Calculations on Ag1 La2 Pt4 Zn3 (P-4m2, #115) with r²SCAN yield a dip position in the reflection spectrum of 500 nm and a dip reflectivity R_dip of 43 %.